Calculated properties

Q: What does DFT-r2SCAN give for Sc2Zn17 (#166)?
A: The 3d-projected local density of states at the Fermi level per eV per scandium atom is 0.82 and the 3d-projected local density of states at the Fermi level per eV per zinc atom is 0.006.

Q: What does r2SCAN with HSE06 band edges give for a substitutional Mg impurity at the Cu site in chalcopyrite CuGaS2 (in the growth that favours it most) (remark: further charges may be stable)?
A: The defect formation energy at mid-gap is 0.56 eV.

Q: What does HSE06+D3 give for CO2 (#136) (at 1 GPa) (remark: doubtful: two programs disagree under rVV10)?
A: The a-axis lattice constant is 4.186 angstrom and the relative volume change is -9.250 %.

Q: What does DFT-r2SCAN give for Ba5BeTa24O66 (#143)?
A: The ΔHf is -3.15 eV atom⁻¹.

Task: estimate the HSE06 + spin-orbit coupling result for p-type carriers in BN (#194).
Answer: (PF/τ)_max (300 K) 8.4 ×10¹⁰ W/(m K² s), (PF/τ)_max (600 K) 24 ×10¹⁰ W/(m K² s) and (PF/τ)_max (900 K) 46 ×10¹⁰ W/(m K² s)

Task: estimate the DFT-PBEsol result for SrMg3PbN4 (#8).
Answer: electron effective mass 0.11 m_0

Q: What does r2SCAN+rVV10 with HSE06 band edges give for an Y vacancy in BaY2Te4 (#62) (site 4c at 0.06 0.25 0.39) (remark: further charges may be stable)?
A: The number of unpaired electrons in the +1 charge state is 0.00, the number of unpaired electrons in the -1 charge state is 0.00, the number of unpaired electrons in the -2 charge state is 1 and the number of unpaired electrons in the -3 charge state is 0.00.

Task: estimate the DFT-r2SCAN result for Na2IrAgH6 (#164).
Answer: NN Ir–H separation 1.67 angstrom, NN Ag–H separation 2.23 angstrom and NN Na–H separation 2.40 angstrom

Q: What does DFT-r2SCAN give for Lu6SeS12 (R-3)?
A: The D_calc is 5.943 g/cc, the average nearest-neighbour interatomic distance is 2.575 angstrom, the a-axis lattice constant is 11.42 angstrom, the c-axis length is 11.23 angstrom and the ⟨d⟩ from the Se site to its 6 NNs is 2.604 angstrom.

Task: estimate the DFT-PBEsol result for LaTaO4 (#88) (+3.6% biaxial strain in the (001) plane, other dimensions held).
Answer: softest optical mode frequency at q = 0 (negative if unstable) 77.71 cm-1

Q: What does HSE06+D3 give for NO2 (Im-3) (at 2 GPa)?
A: The calculated E_gap is 4.51 eV.

Q: What does r2SCAN+U give for BiCoRhO6 (P312)?
A: The interband ε2 at 3 eV is 4.2 and the interband ε2 at 5 eV is 7.7.

Q: What does DFT-r2SCAN give for Ta8ZrNb (#2)?
A: The average distance from Zr to its 8 nearest neighbors is 2.936 angstrom.

Q: What does DFT-HSE06 give for Si(001)/TiSi(101) heterointerface with Sb atoms occupying Si sites (1.69×10¹⁴ per cm²) (remark: a nearly equal site gives another shift; an idealized interface; the same calculation in r2SCAN failed its lab check)?
A: The relative energy E_rel on an interior Si lattice site (main interface site taken as zero) is 0.84 eV, the substitutional impurity energy in the third atomic plane of silicon, referenced to the principal interface site is 0.35 eV, the energy change on moving the impurity from the main interface site to a substitutional site in the second atomic layer of Si is 0.00 eV, the energy of the Si-site substitutional defect in the first atomic layer on the TiSi side, relative to the primary interface site is 0.02 eV and the energy difference ΔE (Si site in the bulk-like region of TiSi minus main interfacial site) is 1.38 eV.

Task: estimate the DFT-r2SCAN result for Ta2Fe (#164).
Answer: main component Vzz of the EFG tensor at Fe 0.65 ×10²¹ V/m² and Fe-site field-gradient asymmetry parameter 0.01

Task: estimate the r2SCAN+rVV10 result for NH4CH2O2N (#72).
Answer: ΔHf -0.73 eV atom⁻¹